Compound; Functional; Remark; Result; experiment
Co3Ni on amorphous SiO2; r2SCAN with HSE06 band edges; "a learned potential made the glass; doubtful"; p-type SBH 5.04 eV; -
crystalline TiN/Al2O3; r2SCAN with HSE06 band edges; "a learned potential made the glass; doubtful"; p-type SBH 4.918 eV; -
Hf3Ni/Al2O3; r2SCAN with HSE06 band edges; "a learned potential made the glass; doubtful"; p-type SBH 4.69 eV; -
In2Si2O7/GaN heterojunction; r2SCAN with hybrid band edges; a learned potential made the glass; valence-band offset ΔE_v (barrier for holes from GaN into In2Si2O7) 1.646 eV; -
crystalline W3Os/HfO2, with 2 O/nm² at the interface; r2SCAN with HSE06 band edges; "a learned potential made the glass; doubtful"; p-type SBH 3.658 eV; -
crystalline Ag on amorphous Al2O3 with 4.5 O/nm² between them; r2SCAN with HSE06 band edges; "a learned potential made the glass; doubtful"; p-type SBH 2.677 eV; -
Mg0.6La0.4O1.2/GaN heterojunction; r2SCAN with hybrid band edges; a learned potential made the glass; valence-band offset ΔE_v (barrier for holes from GaN into Mg0.6La0.4O1.2) 0.96 eV; -
Y3Al/SiO2; r2SCAN with HSE06 band edges; "a learned potential made the glass; doubtful"; p-type SBH 5.744 eV; -
Y3Zr/ZrO2; r2SCAN with HSE06 band edges; "a learned potential made the glass; doubtful"; p-type SBH 4.284 eV; -
La0.7Zn0.3O1.35/4H-SiC heterojunction; r2SCAN with hybrid band edges; a learned potential made the glass; valence-band offset ΔE_v (barrier for holes from 4H-SiC into La0.7Zn0.3O1.35) 1.798 eV; -
crystalline Ir3Au/ZrO2; r2SCAN with HSE06 band edges; "a learned potential made the glass; doubtful"; p-type SBH 2.824 eV; -
Si(001)/Zr interface; r2SCAN with HSE06 band edges; -; p-type SBH 1.14 eV; Zr on Si: Schottky barrier for holes 0.55 eV ((111) face, p-type, polycrystalline contact, photoresponse)
Ti3Mo/SiO2; r2SCAN with HSE06 band edges; "a learned potential made the glass; doubtful"; p-type SBH 5.372 eV; -
Ni3Cu/HfO2; r2SCAN with HSE06 band edges; "a learned potential made the glass; doubtful"; p-type SBH 3.62 eV; -
amorphous Sr0.7Zr0.3O1.3 on GaN; r2SCAN with hybrid band edges; a learned potential made the glass; valence-band offset ΔE_v (barrier for holes from GaN into Sr0.7Zr0.3O1.3) 0.0970 eV; -
Bi2Se3O10(110) [C2/c] contacted by TiAl(101) [P4/mmm]; r2SCAN+rVV10 with HSE06 band edges; this method failed a lab check: a barrier's change between two metals on one substrate; p-type SBH 3.10 eV; -
NbRe on amorphous HfO2; r2SCAN with HSE06 band edges; "a learned potential made the glass; doubtful"; p-type SBH 3.991 eV; -
crystalline Zr3TiN4 on amorphous ZrO2; r2SCAN with HSE06 band edges; "a learned potential made the glass; doubtful"; p-type SBH 4.273 eV; -
monolayer BiOI on a Pt(110) electrode; r2SCAN+rVV10 with HSE06 band edges; this method failed a lab check: a barrier's change between two contacts, against spectra; p-type SBH 2.388 eV; -
crystalline ScTiN2/HfO2, with 2 O/nm² at the interface; r2SCAN with HSE06 band edges; "a learned potential made the glass; doubtful"; p-type SBH 3.799 eV; -
crystalline Nb3Ni/HfSiO4, with 7 O/nm² at the interface; r2SCAN with HSE06 band edges; "a learned potential made the glass; doubtful"; p-type SBH 4.385 eV; -
amorphous Ca0.8Hf0.2O1.2 on GaN; r2SCAN with hybrid band edges; a learned potential made the glass; valence-band offset ΔE_v (barrier for holes from GaN into Ca0.8Hf0.2O1.2) 0.716 eV; -
Ca3Zr/ZrO2; r2SCAN with HSE06 band edges; "a learned potential made the glass; doubtful"; p-type SBH 4.33 eV; -
largely disordered Sr/Al2O3, with 4.5 O/nm² at the interface; r2SCAN with HSE06 band edges; "a learned potential made the glass; doubtful"; p-type SBH 5.349 eV; -